compound & space group & case & method & remark & result \\
\hline
Sr$_{2}$MgIr$_{2}$ & Immm & - & r²SCAN & - & magnetisation 0.063 T; spin polarisation at Fermi level -28 % \\
MnAl$_{6}$Si$_{4}$O$_{19}$ & P2$_{1}$/m & - & r²SCAN+U & - & energy above hull 74 meV/atom; density 3.47 g/cm³ \\
Ca$_{3}$Ir(CN)$_{3}$ & P6$_{3}$/m & - & r²SCAN & - & gap slope with pressure -8.5 meV/GPa; calculated gap slope with log volume 0.62 eV; calculated least direct gap slope with log volume 0.16 eV; hydrostatic bulk modulus 73.0 GPa \\
Y$_{8}$C$_{2}$BiP$_{3}$ & Amm2 & - & GGA-PBEsol & - & formation energy -0.81 eV per atom \\
CaSn5Te6 & C2/m & electrons & HSE06 + SOC & - & highest power factor over relaxation time (300 K) 17 ×10¹⁰ W/(m K² s); highest power factor over relaxation time (600 K) 45 ×10¹⁰ W/(m K² s); highest power factor over relaxation time (900 K) 76 ×10¹⁰ W/(m K² s) \\
MgZn5CdO7 & Cm & - & r²SCAN & - & lowest optical phonon at the zone centre (negative if imaginary) 49.33 cm⁻¹ \\
Pr$_{2}$Ni$_{2}$In & P4/mbm & - & r²SCAN & - & superconducting temperature at other mu star without 4f moments (0.10) 1.6 K; superconducting temperature at other mu star without 4f moments (0.16) 0.54 K \\
HfSe$_{2}$ & R$\bar{3}$m & 2D slab, number of layers: 1 & r²SCAN+D3(BJ) & - & cleavage energy 0.31 J/m² \\
PrRuGe & P4/nmm & - & r²SCAN & - & quadrupole coupling size (Ge) 3.16 MHz; highest NQR line (Ge) 0.526 MHz \\
Sr$_{2}$InO$_{3}$Br & P4/nmm & - & r²SCAN+rVV10 & - & energy above hull 25 meV/atom; cohesive energy 4.90 eV/atom; density 5.49 g/cm³ \\
GaN & - & N–N defect pair ($\mathrm{N_{i}}$–$\mathrm{N_{i}}$) & HSE & shallow levels aren't counted & highest stable charge 2 e; lowest stable charge 0 e \\
IrPTe & Pbca & Si on P's site, in the growth that favours it most & r²SCAN with HSE06 band edges & - & formation energy with Fermi level in mid gap 0.45 eV \\
Ti$_{27}$CuP$_{16}$ & Cm & - & r²SCAN & - & mean Bader charge (Ti) 1.15 e; mean Bader charge (Cu) -0.24 e; mean Bader charge (P) -1.92 e \\
RbCuH$_{2}$ & Fd$\bar{3}$m & - & r²SCAN & - & nearest neighbours (Cu–H) 1.68 Å; nearest neighbours (Rb–H) 3.22 Å \\
SrZn3Ga2 & C2/m & - & r²SCAN & - & mean Bader basin volume (Sr) 19.9 Å³; mean Bader basin volume (Zn) 17.3 Å³; mean Bader basin volume (Ga) 22.7 Å³ \\
Tl$_{2}$Na$_{2}$TiTe$_{4}$ & C222 & in the Cs$_{2}$Na$_{2}$TiTe$_{4}$ lattice & HSE & - & calculated smallest direct gap 2.137 eV \\
Al$_{4}$NP$_{2}$As & Pmm2 & -1% [001] uniaxial strain & r²SCAN & without LO-TO splitting & highest zone-center phonon 538 cm⁻¹ \\
Ba2CdP2 & Cmc21 & - & r²SCAN+rVV10 & - & hole mass (along a) 0.29 m_e; hole mass (along b) 0.83 m_e; hole mass (along c) 1.3 m_e \\
Cu4Zr7S16 & R3m & Cu on Zr's site, site 9b at 0.17 0.83 0.89, in the growth that favours it most & r²SCAN with HSE06 band edges & further charges may be stable & formation energy with Fermi level at valence band top (charge -1) 2.11 eV; formation energy with Fermi level at valence band top (charge -2) 2.96 eV; formation energy with Fermi level at valence band top (charge -3) 4.06 eV \\
GeV2O4F2 & Pnma & - & r²SCAN+U & - & field gradient Vzz (Ge) -2.20 ×10²¹ V/m²; field gradient's asymmetry (Ge) 0.50; quadrupole coupling size (Ge) 10.4 MHz; highest NQR line (Ge) 1.70 MHz; field gradient Vzz (V) -8.89 ×10²¹ V/m²; field gradient's asymmetry (V) 0.38 \\
BiAuTe$_{2}$ & R$\bar{3}$m & - & r²SCAN shifted to the HSE06 gap + SOC & - & refractive index at long wavelengths 3.86; electronic permittivity 14.9; refractive index at 589 nm 4.73; birefringence at long wavelengths 0.083; birefringence at 589 nm 1.473; onset of direct absorption at 1 per μm 0.87 eV \\
P4$_{1}$2$_{1}$2 TeO$_{2}$ (110)/R$\bar{3}$m Sb$_{2}$Te$_{3}$ (0001) junction & - & - & r²SCAN+rVV10 & - & work of separation 0.191 J/m²; shortest distance across 3.22 Å; interface dipole -0.0205 eV \\
Mn2NbSi & Fm-3m & - & r²SCAN & - & unscreened plasma energy of free electrons 3.40 eV; lowest plasmon 19.31 eV; sunlight absorbed by an opaque piece 48 %; daylight through a 10 nm film 21 %; mean interband ε2 from 800 to 2500 nm 31 \\
ZrNbTi$_{2}$N$_{4}$ & Pmm2 & - & PET-OMat-S (machine-learned potential) & - & formation energy -1.52 eV per atom \\